Computed values

We ran r2SCAN on CoPt7 (Fm-3m) and found that its unit cell volume is 478.4 Å³ and its number of formula units Z is 4.
When GaMgPdSc (F-43m) is calculated with r2SCAN, the unit cell volume (Z = 4) is 278.4 Å³.